r²SCAN predicts that InSiSe (space group R-3m) has a unit cell volume (hexagonal axes) of 488.7 Å³ and a number of atoms in the cell of 18.